Calculated properties

We ran HSE on NH4F in P63mc and found that its calculated electronic band gap is 7.84 eV. When hexagonal La2O2S is calculated with r²SCAN, the density ρ is 5.68 g/cc. In the lab, it shows a density of 5.75 g/cm³ (hexagonal).